Computed values

Within PBE, ZrTiO4 [P21/m] is found to have a cell volume V of 134.1 Å³ and a number of atoms in the cell of 12. Within EAM (force field), Co2Fe4Ni3 [C2/m, #12] is found to have a unit-cell volume (Z = 2) of 202.8 Å³ and a volume per atom of 11.27 Å³. Within PBE, LaScAl2O6 [P4/mmm, #123] is found to have a volume of the conventional unit cell of 103.8 Å³ and a number of atoms in the cell of 10. Within r2SCAN, La5TlSe4 [I4/m, #87] is found to have a unit-cell volume (Z = 2) of 598.7 Å³. Ti3CuAl2 [P3m1, #156] was studied in r2SCAN, where its volume of the unit cell equals 95.50 Å³, its number of formula units Z equals 1 and its volume per atom equals 15.92 Å³. Zr2C [P-3m1, #164] was studied in r2SCAN, where its unit cell volume equals 52.23 Å³, its number of formula units Z equals 1 and its volume per atom equals 17.41 Å³. D022 TaNi3 [I4/mmm] was studied in PBE, where its volume of the conventional unit cell (Z = 2) equals 99.14 Å³. Within r2SCAN, Rb4Sc15S21 [Cm, #8] is found to have a unit cell volume (Z = 2) of 1799 Å³. Within PBEsol, cubic CsGeI3 is found to have a unit-cell volume of 198.8 Å³ and a number of formula units Z of 1. Within r2SCAN, PtZnAg2 [P-6m2, #187] is found to have a cell volume of 63.07 Å³, a number of formula units Z of 1 and a volume per atom of 15.77 Å³. Within r2SCAN, Ba4SrH4(CN2)3 [Pba2, #32] is found to have a cell volume V of 616.0 Å³ and a number of formula units Z of 2. KAuH [C2/m, #12] was studied in r2SCAN, where its unit cell volume (Z = 4) equals 288.4 Å³ and its volume per atom equals 24.03 Å³. Within PBE, NiAl [R-3m] is found to have a conventional cell volume (hexagonal axes, 12 atoms) of 156.6 Å³. Cu4In3GaO8 [C2/m] was studied in LDA, where its unit-cell volume equals 408.5 Å³ and its number of formula units Z equals 2. Co2RhIr [Pmm2, #25] was studied in PBE, where its unit cell volume (4 atoms) equals 50.64 Å³. alpha-GeTe [R3m, #160] was studied in PBEsol, where its volume of the unit cell (hexagonal axes, Z = 3) equals 161.8 Å³. CaIrRhO6 [P-31m, #162] was studied in SOGGA, where its conventional cell volume equals 225.6 Å³, its number of atoms in the cell equals 18 and its volume per atom equals 12.53 Å³. Ba2CeSbO6 [C2/m, #12] was studied in r2SCAN, where its unit cell volume equals 318.4 Å³, its number of formula units Z equals 2 and its volume per atom equals 15.92 Å³. Within PBE, Sr2HfNbO6 [P4/mmm, #123] is found to have a volume of the conventional unit cell of 137.9 Å³ and a number of formula units Z of 1. SnOS [P-4m2, #115] was studied in LDA, where its cell volume V equals 106.7 Å³, its number of atoms in the cell equals 6 and its volume per atom equals 17.78 Å³. Within r2SCAN, SnGe2Si7C2 [Cm, #8] is found to have a volume of the unit cell of 424.3 Å³ and a number of formula units Z of 2. CaMg3Zn [P21/m] was studied in vdW-DF-cx (remark: doubtful: it relaxed to a cell whose proportions differ from the given one's by over 8%), where its unit-cell volume equals 239.6 Å³, its number of formula units Z equals 2 and its volume per atom equals 23.96 Å³. Cs2PuCl4F2 [C2/m, #12] was studied in r2SCAN+U, where its unit cell volume equals 540.4 Å³ and its number of formula units Z equals 2. Within PBEsol, WRe7 [Pmmm, #47] is found to have a cell volume of 118.2 Å³ and a number of formula units Z of 1. Cd4Al2PNO4 [Cm, #8] was studied in MACE-MPA-0 (machine-learned potential), where its cell volume V (24 atoms) equals 376.7 Å³. Within MACE-MPA-0 (machine-learned potential), SiGe3 [P3m1, #156] is found to have a unit cell volume of 181.0 Å³ and a number of formula units Z of 2. Within r2SCAN, NiRu15Si16 [Fm-3m] is found to have a unit cell volume of 1577 Å³ and a number of formula units Z of 4. Ru2NiSi2 [I4mm, #107] was studied in r2SCAN, where its unit cell volume (10 atoms) equals 120.6 Å³ and its volume per atom equals 12.06 Å³. Within HSE06, VF2 [Pbcn, #60] is found to have a unit cell volume (Z = 4) of 148.2 Å³ and a volume per atom of 12.35 Å³. MnPtO4 [Cmmm, #65] was studied in r2SCAN+U, where its conventional cell volume (12 atoms) equals 121.9 Å³. Within LDA, 2H-WSe2 [P63/mmc] is found to have a unit cell volume (Z = 2) of 117.7 Å³. Lu2Os3Ir [P63/mmc, #194] was studied in r2SCAN, where its volume of the conventional unit cell equals 207.6 Å³, its number of formula units Z equals 2 and its volume per atom equals 17.30 Å³.